Computed values

orthorhombic BiFePaO6 in Cmm2 by r²SCAN+U => TCW -31 K
bilayer with GeH on top of MoSSe by r²SCAN+rVV10 with HSE06 band edges => band offset CBM(top layer) − CBM(bottom layer) 0.488 eV
tetragonal CrMn2Rh9 in P4/mmm by r2SCAN meta-GGA => Vzz at the Cr nucleus -0.41 ×10²¹ V/m², electric field gradient asymmetry η at the chromium nucleus 0.00, Cr NQCC (absolute value) 1.50 MHz, frequency of the uppermost Cr NQR line 0.751 MHz, Vzz at the Mn nucleus -0.73 ×10²¹ V/m², electric field gradient asymmetry η at the manganese nucleus 0.00
orthorhombic Rb2LaNb2O7 in Cmcm by r2SCAN meta-GGA => Rb 4p electron count per atom (filled states) 5.9, EF-referenced center of mass of the occupied Rb 4p partial DOS -13.07 eV, La 5d electron count per atom (filled states) 1.1, EF-referenced center of mass of the occupied La 5d partial DOS -6.31 eV, La 4f electron count per atom (filled states) 0.2, EF-referenced center of mass of the occupied La 4f partial DOS -4.85 eV
monoclinic Ag3ZnIn(20-1) surface in P21/m by r2SCAN meta-GGA => E_surf 0.70 J/m2
cubic Mn3Fe8Si5 in Pm-3m by GGA-PBEsol => electronic mean free path λ at room temperature weighted by contribution to the current 1.9 nm, absolute spin polarisation of the current 0.0 %
tetragonal Sc2NiZn in P4/mmm by HSE06 hybrid DFT => formation energy -0.46 eV per atom
monoclinic In7Sn3 in C2/m by r2SCAN meta-GGA => theoretical bandgap energy 0.00 eV
hexagonal MgRh3Ga2 in P6/mmm by r2SCAN meta-GGA => Vzz at the Ga nucleus -10.2 ×10²¹ V/m², electric field gradient asymmetry η at the gallium nucleus 0.00, Ga NQCC (absolute value) 42.0 MHz, frequency of the uppermost Ga NQR line 21.0 MHz
CoPt5Zn4 in P4/mmm by r2SCAN meta-GGA => unscreened Drude plasma frequency ħω_p 6.34 eV, −Re(ε)/Im(ε) at a wavelength of 633 nm 0.35, fraction of incident sunlight absorbed by an opaque specimen 34 %, light transmittance τv of a 10 nm layer 26 %, width of the hyperbolic frequency range 0.00 eV, mean ε2 over 800–2500 nm (interband only, no Drude term) 33
orthorhombic Sr2Sb2O5 in Pnma by r2SCAN meta-GGA => mean on-site interatomic force constant (IFC) for Sr 111 N/m, mean on-site interatomic force constant (IFC) for Sb 377 N/m, mean on-site interatomic force constant (IFC) for O 172 N/m
tetragonal La2IrAgAu in P4/nmm by r2SCAN meta-GGA => unscreened Drude plasma frequency ħω_p 3.84 eV, smallest eigenvalue of the unscreened plasma frequency tensor 2.73 eV, lowest bulk plasmon energy 10.78 eV, −Re(ε)/Im(ε) at a wavelength of 633 nm 0.33, fraction of incident sunlight absorbed by an opaque specimen 44 %, light transmittance τv of a 10 nm layer 32 %